Calculated properties

At the HSE06+SOC level, SrYScTe4 (space group P2/m) shows an intrinsic carrier concentration ni at T = 600 K of 2.3e+16 per cm³ and an intrinsic carrier concentration ni at T = 900 K of 5.2e+17 per cm³.
At the HSE06+SOC level, BaZnPb (space group P6_3/mmc) shows an intrinsic carrier concentration ni at T = 300 K of 1.6e+20 per cm³, an intrinsic carrier concentration ni at T = 600 K of 1.9e+20 per cm³ and an intrinsic carrier concentration ni at T = 900 K of 2.5e+20 per cm³.